Computed values

Task: estimate the r²SCAN result for hexagonal ZrRh<sub>6</sub>Si<sub>4</sub> (zirconium rhodium silicide) (#187).
Answer: energy above hull 0.0 meV/atom, cohesive energy 6.15 eV/atom, states at Fermi level 0.34 per eV per atom, unenhanced Sommerfeld coefficient 8.8 mJ/(mol K²) and density 8.81 g/cm³

Task: estimate the r²SCAN result for tetragonal Mg-Cu-In compound Mg<sub>2</sub>Cu<sub>2</sub>In (#127).
Answer: energy above hull 36 meV/atom, cohesive energy 2.82 eV/atom, states at Fermi level 0.24 per eV per atom, unenhanced Sommerfeld coefficient 2.85 mJ/(mol K²) and density 5.62 g/cm³